First-principles data

Within r²SCAN, triclinic MgPdV$_2$O$_6$ in P1, triclinic is found to have a calculated density of 5.08 g/cc, an energy above the convex hull of competing phases of 176 meV/atom and a cohesion energy of 5.45 eV per atom. Within r²SCAN, monoclinic ZnGeO$_3$ in C2/c, monoclinic is found to have a calculated density of 5.53 g/cc, an energy above the convex hull of competing phases of 35 meV/atom and a cohesion energy of 4.51 eV per atom. Measurements on Y4GaSbS9 (orthorhombic) find a density of 4.269 g/cm³ (X-ray density). orthorhombic Y$_4$GaSbS$_9$ in Aea2, orthorhombic was studied in r²SCAN, where its calculated density equals 4.19 g/cc. tetragonal Ti$_2$GaSn in I$\bar{4}$m2, tetragonal was studied in r²SCAN, where its calculated density equals 6.732 g/cc, its average nearest-neighbor distance ⟨d$_{NN}$⟩ equals 2.784 angstrom, its lattice constant a equals 3.937 angstrom, its cell length c equals 9.046 angstrom and its average nearest-neighbor distance at the 12-coordinate Ga site equals 2.927 angstrom.